First-principles data

Task: estimate the HSE06 result for LuCoC in P42/mmc (remark: doubtful).
Answer: unit cell volume 89.23 Å³ and number of formula units Z 2

Task: estimate the r2SCAN result for WSiC2 in P3m1, #156.
Answer: unit cell volume 138.4 Å³ and number of formula units Z 3

Task: estimate the HSE06 result for In3GaPSb3 in R3m, #160.
Answer: unit cell volume (hexagonal axes) 746.5 Å³ and number of formula units Z 3

Task: estimate the PBEsol result for SnPbFeTaO6 in F-43m (remark: not the ground state).
Answer: unit cell volume 503.7 Å³ and number of atoms in the cell 40

Q: What does PBEsol give for SiC in Pmma?
A: The unit cell volume is 42.78 Å³ and the number of formula units Z is 2.

Q: What does PBEsol give for Zr3Sn in P63/mmc?
A: The unit cell volume (Z = 2) is 172.2 Å³ and the volume per atom is 21.52 Å³.

Task: estimate the r2SCAN result for AgCd in P4/mmm.
Answer: unit cell volume 37.43 Å³ and number of atoms in the cell 2

Q: What does PBEsol give for Fe6AlSn in P4/mmm, #123?
A: The unit cell volume (Z = 1) is 97.00 Å³.

Task: estimate the r2SCAN result for gallium(III) phosphide (GaP) in P-6m2, #187.
Answer: unit cell volume (Z = 1) 34.87 Å³ and volume per atom 17.44 Å³

Task: estimate the MACE-MPA-0 (machine-learned potential) result for TaGe in F-43m, #216.
Answer: unit cell volume 193.6 Å³ and number of atoms in the cell 8

Q: What does LDA give for LaNiP in I41md, #109?
A: The unit cell volume is 216.8 Å³, the number of formula units Z is 4 and the volume per atom is 18.07 Å³.

Q: What does rigid-ion Morse (force field) give for zinc(II) oxide (ZnO) in F-43m, #216?
A: The unit cell volume is 93.24 Å³, the number of formula units Z is 4 and the volume per atom is 11.66 Å³.

Task: estimate the r2SCAN-L result for ordered KTa0.5Nb0.5O3 in I4mm, #107.
Answer: unit cell volume 257.7 Å³, number of atoms in the cell 20 and volume per atom 12.89 Å³

Q: What does r2SCAN give for Ni2Rh6Pd in C2/m, #12?
A: The unit cell volume (Z = 2) is 240.1 Å³.

Task: estimate the r2SCAN result for Ce2CrIrP2O2 in P-4m2, #115.
Answer: unit cell volume (8 atoms) 129.6 Å³ and volume per atom 16.20 Å³

Task: estimate the r2SCAN+U+rVV10 result for In2MoO6 in P321.
Answer: unit cell volume 326.7 Å³ and number of atoms in the cell 27